Simulation summary

[r2SCAN meta-GGA] AlNaK2O3 in Cmme: 50 K vibrational entropy = 11.2 J/(mol K), 100 K vibrational entropy = 44.8 J/(mol K), 200 K vibrational entropy = 111.3 J/(mol K), 298 K vibrational entropy = 163.8 J/(mol K), 600 K vibrational entropy = 271.6 J/(mol K), 1000 K vibrational entropy = 357.7 J/(mol K)
[r2SCAN+U] KGe2V3O9 in P6_3/mmc: 50 K vibrational entropy = 21 J/(mol K), 100 K vibrational entropy = 70 J/(mol K), 200 K vibrational entropy = 182 J/(mol K), 298 K vibrational entropy = 280 J/(mol K), 600 K vibrational entropy = 501 J/(mol K), 1000 K vibrational entropy = 681 J/(mol K)
[r2SCAN meta-GGA] tetragonal Na3PS4 in P-421c: 50 K vibrational entropy = 28.8 J/(mol K), 100 K vibrational entropy = 85.6 J/(mol K), 200 K vibrational entropy = 180.8 J/(mol K), 298 K vibrational entropy = 248.0 J/(mol K), 600 K vibrational entropy = 378.4 J/(mol K), 1000 K vibrational entropy = 478.4 J/(mol K)
[r2SCAN+U] hexagonal cobaltous oxide (CoO): 50 K vibrational entropy = 3.4 J/(mol K), 100 K vibrational entropy = 12.0 J/(mol K), 200 K vibrational entropy = 29.2 J/(mol K), 298 K vibrational entropy = 43.6 J/(mol K), 600 K vibrational entropy = 74.2 J/(mol K), 1000 K vibrational entropy = 98.8 J/(mol K) [expt.: CoO (Fm-3m): standard entropy 53 J/(mol K) (298 K)]
[r2SCAN+U] BaSr2CrO5 in I4/mcm: 50 K vibrational entropy = 21.6 J/(mol K), 100 K vibrational entropy = 75.6 J/(mol K), 200 K vibrational entropy = 171.9 J/(mol K), 298 K vibrational entropy = 242.1 J/(mol K), 600 K vibrational entropy = 384.3 J/(mol K), 1000 K vibrational entropy = 495.0 J/(mol K)
[r2SCAN meta-GGA] Rh6Ti2B in Fm-3m: 50 K vibrational entropy = 15.3 J/(mol K), 100 K vibrational entropy = 72.0 J/(mol K), 200 K vibrational entropy = 178.2 J/(mol K), 298 K vibrational entropy = 253.8 J/(mol K), 600 K vibrational entropy = 400.5 J/(mol K), 1000 K vibrational entropy = 512.1 J/(mol K)
[r2SCAN+rVV10] PbSbF7 in P-1: 50 K vibrational entropy = 33.3 J/(mol K), 100 K vibrational entropy = 85.5 J/(mol K), 200 K vibrational entropy = 177.3 J/(mol K), 298 K vibrational entropy = 246.6 J/(mol K), 600 K vibrational entropy = 387.9 J/(mol K), 1000 K vibrational entropy = 498.6 J/(mol K)
[r2SCAN meta-GGA] CaGe2O5 in Pbam: 50 K vibrational entropy = 4.0 J/(mol K), 100 K vibrational entropy = 21.6 J/(mol K), 200 K vibrational entropy = 72.8 J/(mol K), 298 K vibrational entropy = 123.2 J/(mol K), 600 K vibrational entropy = 239.2 J/(mol K), 1000 K vibrational entropy = 335.2 J/(mol K)
[r2SCAN+U] SmVO3 in Pnma: 50 K vibrational entropy = 6.0 J/(mol K), 100 K vibrational entropy = 22.5 J/(mol K), 200 K vibrational entropy = 62.0 J/(mol K), 298 K vibrational entropy = 97.0 J/(mol K), 600 K vibrational entropy = 173.0 J/(mol K), 1000 K vibrational entropy = 234.5 J/(mol K)
[r2SCAN meta-GGA] IrRhBaO6 in P312: 50 K vibrational entropy = 26.1 J/(mol K), 100 K vibrational entropy = 64.8 J/(mol K), 200 K vibrational entropy = 136.8 J/(mol K), 298 K vibrational entropy = 198.9 J/(mol K), 600 K vibrational entropy = 333.0 J/(mol K), 1000 K vibrational entropy = 442.8 J/(mol K)
[r2SCAN+U] WOF3 in P2_12_12_1: 50 K vibrational entropy = 11.0 J/(mol K), 100 K vibrational entropy = 34.0 J/(mol K), 200 K vibrational entropy = 79.0 J/(mol K), 298 K vibrational entropy = 115.5 J/(mol K), 600 K vibrational entropy = 191.5 J/(mol K), 1000 K vibrational entropy = 252.0 J/(mol K)
[r2SCAN+U] brownmillerite-type AlMnSr2O5: 50 K vibrational entropy = 11.7 J/(mol K), 100 K vibrational entropy = 45.9 J/(mol K), 200 K vibrational entropy = 122.4 J/(mol K), 298 K vibrational entropy = 185.4 J/(mol K), 600 K vibrational entropy = 321.3 J/(mol K), 1000 K vibrational entropy = 431.1 J/(mol K)
[r2SCAN meta-GGA] LiH in Fm-3m: 50 K vibrational entropy = 0.2 J/(mol K), 100 K vibrational entropy = 2.0 J/(mol K), 200 K vibrational entropy = 9.8 J/(mol K), 298 K vibrational entropy = 18.6 J/(mol K), 600 K vibrational entropy = 42.6 J/(mol K), 1000 K vibrational entropy = 64.8 J/(mol K) [expt.: standard entropy 20.01 J/(mol K) (298 K)]
[r2SCAN+rVV10] Pd2SnO6 in C2/m: 50 K vibrational entropy = 10.8 J/(mol K), 100 K vibrational entropy = 34.2 J/(mol K), 200 K vibrational entropy = 89.1 J/(mol K), 298 K vibrational entropy = 144.0 J/(mol K), 600 K vibrational entropy = 274.5 J/(mol K), 1000 K vibrational entropy = 382.5 J/(mol K)
[r2SCAN meta-GGA] caesium triborate (CsB3O5) in P2_12_12_1: 50 K vibrational entropy = 24.3 J/(mol K), 100 K vibrational entropy = 55.8 J/(mol K), 200 K vibrational entropy = 106.2 J/(mol K), 298 K vibrational entropy = 148.5 J/(mol K), 600 K vibrational entropy = 254.7 J/(mol K), 1000 K vibrational entropy = 352.8 J/(mol K)
[r2SCAN+rVV10] TlCuSeO5H in P2_1/m: 50 K vibrational entropy = 37.8 J/(mol K), 100 K vibrational entropy = 85.5 J/(mol K), 200 K vibrational entropy = 162.0 J/(mol K), 298 K vibrational entropy = 221.4 J/(mol K), 600 K vibrational entropy = 347.4 J/(mol K), 1000 K vibrational entropy = 451.8 J/(mol K)
[r2SCAN meta-GGA] CaSbAsO6 in P-31c: 50 K vibrational entropy = 8.1 J/(mol K), 100 K vibrational entropy = 31.5 J/(mol K), 200 K vibrational entropy = 90.9 J/(mol K), 298 K vibrational entropy = 146.7 J/(mol K), 600 K vibrational entropy = 276.3 J/(mol K), 1000 K vibrational entropy = 384.3 J/(mol K)
[r2SCAN+rVV10] CrMoSe2S2 in P-6m2: 50 K vibrational entropy = 10.8 J/(mol K), 100 K vibrational entropy = 40.8 J/(mol K), 200 K vibrational entropy = 104.4 J/(mol K), 298 K vibrational entropy = 154.2 J/(mol K), 600 K vibrational entropy = 251.4 J/(mol K), 1000 K vibrational entropy = 326.4 J/(mol K)
[r2SCAN meta-GGA] GaPd2Zr2Sb in I-42d: 50 K vibrational entropy = 16.8 J/(mol K), 100 K vibrational entropy = 66.0 J/(mol K), 200 K vibrational entropy = 148.8 J/(mol K), 298 K vibrational entropy = 204.0 J/(mol K), 600 K vibrational entropy = 305.4 J/(mol K), 1000 K vibrational entropy = 381.6 J/(mol K)
[r2SCAN meta-GGA] CuRhLa2As2O2 in P-4m2: 50 K vibrational entropy = 34.4 J/(mol K), 100 K vibrational entropy = 95.2 J/(mol K), 200 K vibrational entropy = 194.4 J/(mol K), 298 K vibrational entropy = 264.0 J/(mol K), 600 K vibrational entropy = 396.8 J/(mol K), 1000 K vibrational entropy = 497.6 J/(mol K)
[r2SCAN+rVV10] Cs2MnSe2 in Ibam: 50 K vibrational entropy = 53.5 J/(mol K), 100 K vibrational entropy = 114.0 J/(mol K), 200 K vibrational entropy = 191.0 J/(mol K), 298 K vibrational entropy = 239.0 J/(mol K), 600 K vibrational entropy = 324.5 J/(mol K), 1000 K vibrational entropy = 388.0 J/(mol K)
[r2SCAN+rVV10] SnCu2BaSeS3 in P1: 50 K vibrational entropy = 48.8 J/(mol K), 100 K vibrational entropy = 119.2 J/(mol K), 200 K vibrational entropy = 225.6 J/(mol K), 298 K vibrational entropy = 296.8 J/(mol K), 600 K vibrational entropy = 431.2 J/(mol K), 1000 K vibrational entropy = 532.0 J/(mol K)
[r2SCAN meta-GGA] Y2Ge2O7 in P43212: 50 K vibrational entropy = 11 J/(mol K), 100 K vibrational entropy = 51 J/(mol K), 200 K vibrational entropy = 138 J/(mol K), 298 K vibrational entropy = 211 J/(mol K), 600 K vibrational entropy = 373 J/(mol K), 1000 K vibrational entropy = 505 J/(mol K)
[r2SCAN meta-GGA] L12 Cu3Pd: 50 K vibrational entropy = 10.8 J/(mol K), 100 K vibrational entropy = 42.4 J/(mol K), 200 K vibrational entropy = 96.8 J/(mol K), 298 K vibrational entropy = 133.2 J/(mol K), 600 K vibrational entropy = 201.2 J/(mol K), 1000 K vibrational entropy = 251.6 J/(mol K)